Simulation summary

At the hybrid DFT (HSE06) level, Lu2Sc4Bi3Te3 (space group C2/m) shows a conventional cell volume of 647.1 Å³, a number of atoms in the cell of 24 and a volume per atom of 26.96 Å³.
According to TPSS, Ti3GaC (space group Pm-3m) has a conventional cell volume of 71.22 Å³ and a number of formula units Z of 1.
According to DFT (PBE), Hf2CN (space group P4/mmm) has a conventional cell volume (Z = 1) of 47.68 Å³ and a volume per atom of 11.92 Å³.
According to vdW-DF-cx, K2SnF6 (space group P-3m1) has a conventional cell volume of 141.1 Å³ and a number of atoms in the cell of 9.
At the PBE+D3(BJ) level, CsSb4F13 (space group I-4) shows a conventional cell volume (36 atoms) of 620.7 Å³ and a volume per atom of 17.24 Å³.
According to hybrid DFT (HSE06), HgMg3SeTe3 (space group P3m1) has a conventional cell volume of 257.9 Å³ and a number of formula units Z of 1.
At the DFT (r2SCAN) level, TaMn2Pd9 (space group I4/mmm) shows a conventional cell volume (Z = 2) of 361.2 Å³.
According to DFT (r2SCAN), TiTa3Nb2Ge3 (space group R3) has a conventional cell volume (hexagonal axes) of 486.6 Å³ and a number of formula units Z of 3.
According to PBE+U, Ca2FeP2O8 (space group C2/m) has a conventional cell volume of 352.3 Å³ and a number of atoms in the cell of 26.
At the DFT (r2SCAN) level, Sc2Nb4Si3C3 (space group C2/c) shows a conventional cell volume of 693.1 Å³ and a number of formula units Z of 4.
At the hybrid DFT (HSE06) level, CsLiTe (space group P4/nmm) shows a conventional cell volume (6 atoms) of 212.2 Å³.
At the DFT (PBE) level, Ni3In2Bi2 (space group C2/m) shows a conventional cell volume of 282.2 Å³ and a number of atoms in the cell of 14.
According to DFT (PBEsol), MnFePdNi (space group P3m1) has a conventional cell volume (Z = 1) of 45.44 Å³ and a volume per atom of 11.36 Å³.
At the DFT (PBE) level, GaAl2Sb2As (space group Imm2) shows a conventional cell volume (Z = 2) of 334.1 Å³.
According to PET-MAD-S 1.6 (machine-learned potential), ordered PbS0.25Te0.75 (space group R-3m) has a conventional cell volume (hexagonal axes) of 1576 Å³ and a number of atoms in the cell of 48.
According to r2SCAN+U, MnSn(BO3)2 (space group R-3) has a conventional cell volume (hexagonal axes, Z = 3) of 303.9 Å³.